Calculated properties

## tetragonal SrMg2PtSi [I4mm, no. 107]
PET-OMat-S (machine-learned potential) results
unit-cell volume: 224.8 Å³
number of formula units Z: 2